DFT results

Formula, Symmetry, System, Theory, Remark, Result, experimental value
MgZrN2, "R-3m, rhombohedral", -, GW (G0W0@r²SCAN), -, calculated least direct gap 3.22 eV; quasiparticle weight at valence top 0.76; quasiparticle weight at conduction bottom 0.80; calculated band gap with spin-orbit coupling 2.13 eV; calculated least direct gap with spin-orbit coupling 3.19 eV, -
KAuO, "I4/mmm, tetragonal", -, r²SCAN, -, electron mass (in the ab plane) 0.45 m_e; electron mass (along c) 1.3 m_e, -
LiO, "P4_2/mnm, tetragonal", uniaxial strain ε = -1.6% along [100], r²SCAN, -, lowest optical phonon at the zone centre (negative if imaginary) 124.9 cm⁻¹, -
(100) V8N surface, "P4_2/mnm, tetragonal", 8.6-Å-thick slab, PBEsol, -, work function 4.75 eV, -
NiCu5Zn4, "P4/mmm, tetragonal", -, r²SCAN, -, absorption of a small sphere in water (400 to 700 nm) 28 μm²/μm³; absorption of a small sphere in water (700 to 1350 nm) 2.1 μm²/μm³, -
Sc2RhPt5, "Pbam, orthorhombic", -, r²SCAN, -, states at Fermi level with spin-orbit coupling 0.79 per eV per atom; cohesive energy with spin-orbit coupling 5.90 eV/atom, -
Ba3Al on amorphous SiO2, -, -, r²SCAN with HSE06 band edges, a learned potential made the glass; doubtful, hole barrier 6.44 eV, -
C12H4F4At2O2, "P-1, triclinic", -, HISS, -, calculated band gap 2.11 eV, -
Rb2ZnSnTe4, "I-42m, tetragonal", -, r²SCAN+rVV10, -, shear modulus 13 GPa; Young's modulus 33 GPa, -
BaPdTe, "I4_1md, tetragonal", -, HSE06 with spin–orbit coupling, -, undoped Seebeck coefficient (600 K) 479 μV/K; undoped Seebeck coefficient (900 K) 291 μV/K, -
tetragonal perovskite Bi2ZnVO6, -, -, r²SCAN+U, -, field gradient Vzz (Bi) -29.0 ×10²¹ V/m²; field gradient's asymmetry (Bi) 0.54; quadrupole coupling size (Bi) 296 MHz; highest NQR line (Bi) 48.1 MHz; field gradient Vzz (Zn) -6.92 ×10²¹ V/m²; field gradient's asymmetry (Zn) 0.00, -
(001) NbMnP surface, "Pnma, orthorhombic", Nb termination above P, r²SCAN, -, outer atoms move out from slab middle (Nb) -0.16 Å, -
GaAl2P3, "C222, orthorhombic", -, PET-OMAD-S (machine-learned potential), -, mean lattice thermal conductivity at 300 K 30.82 W/(m K); mean lattice thermal conductivity at 300 K with a single isotope of each element 31.34 W/(m K), -
Sc2FePt9, "P4/mmm, tetragonal", -, r²SCAN with spin–orbit coupling, -, "orbital moments (spins along c, Sc) -0.001 μB; orbital moments (spins along a, Sc) -0.002 μB", -
Ti4C2O, "C2/m, monoclinic", -, r²SCAN, -, bulk modulus 193 GPa, -
RhPtGe2, Pmc21, -, r²SCAN, -, absorption of a small sphere in water (400 to 700 nm) 9.9 μm²/μm³; absorption of a small sphere in water (700 to 1350 nm) 3.7 μm²/μm³, -
Pt2InBi, "P-6m2, hexagonal", -, r²SCAN, -, states at the Fermi level 0.40 per eV per atom, -
CsKTeF6, "P3, trigonal", -, r²SCAN with spin–orbit coupling, -, valence spin splitting 0.00 meV; conduction spin splitting 42 meV; conduction spin splitting coefficient α 0.31 eV Å, -
TiIr2, "C2/m, monoclinic", -, r²SCAN, -, net magnetic moment 0.00 μB/atom, -
hexagonal YAlO3, P63/mmc, -, vdW-DF2, -, formation energy -3.62 eV/atom, "YAlO3 (perovskite, Pnma): formation enthalpy -1813.4 kJ/mol (298 K)"
SnZn2HgS4, "P-42m, tetragonal", -, PBEsol, doubtful: the cell and its end members may not have kept one structure, energy of mixing from SnHg3S4 and SnZn3S4 in the P-43m structure -6.413 meV/atom, -
BaMgSbF, "P4/nmm, tetragonal", -, r²SCAN, -, formation energy -2.21 eV/atom, -
SrBiMnFeO6, "R3, rhombohedral", -, r²SCAN with spin–orbit coupling, -, magnetic anisotropy constant -0.061 MJ/m³; magnetic anisotropy energy -0.022 meV per magnetic atom; spin magnetisation 0.80 T, -
Sb4Se3S3, "P2_1/m, monoclinic", holes, r²SCAN with spin–orbit coupling, "The undoped crystal's own electrons and holes change the coefficient by 10 μV/K or more up to 10¹⁸ per cm³ at 900 K, and the second set's often at heavier doping and lower temperature too. Those values hang on the gap, and on giving electrons and holes the same relaxation time. r2SCAN usually makes a gap too narrow. HSE06 gives these bands a gap of 1.47 eV", Seebeck coefficient at 300 K (doping 1e+18 per cm³) 558 μV/K; Seebeck coefficient at 300 K (doping 1e+19 per cm³) 361 μV/K; Seebeck coefficient at 300 K (doping 1e+20 per cm³) 178 μV/K; Seebeck coefficient at 300 K (doping 1e+21 per cm³) 54 μV/K, -
ScAlGe, "P-62m, hexagonal", -, PBEsol, -, elastic constant C33 135.1 GPa; elastic constant C44 62.22 GPa; Poisson's ratio (Hill average) 0.258; longitudinal speed of sound in a polycrystal 5.959 km/s; transverse speed of sound in a polycrystal 3.403 km/s; elastic Debye temperature 433.6 K, -
LaNiSb, "F-43m, cubic", Sb-121 Moessbauer spectrometry, r²SCAN, -, isomer shift against InSb (Sb) 1.24 mm/s; quadrupole coupling (Sb) 0.00 mm/s, -
CsRbLi2Hg2S4, "Cmm2, orthorhombic", -, PBEsol, -, mean electron effective mass 0.56 m_e, -
α-quartz GeO2, -, "Na(i) migration, charge state +1", r²SCAN, "1 of the search's elastic bands or relaxations gave no result, which could hide a lower path; this method missed its lab check", migration barrier (along [0 0 1]) 0.09 eV, -
CaAuGe, "Pnma, orthorhombic", -, r²SCAN, -, reflectance (450 nm) 50 %; reflectance (550 nm) 47 %; reflectance (633 nm) 42 %; reflectance (650 nm) 42 %, -
MgGe(SO4)3, "R3c, rhombohedral", -, r²SCAN, -, bulk modulus 77 GPa, -
C7H6S5, "P-1, triclinic", -, r²SCAN+rVV10, -, nearest neighbours (C–H) 1.09 Å; nearest neighbours (C–C) 1.35 Å; nearest neighbours (C–S) 1.65 Å, -
La3Pt4Sn4, "Immm, orthorhombic", -, r²SCAN, -, interband ε2 (3 eV) 12; interband ε2 (5 eV) 9.2, -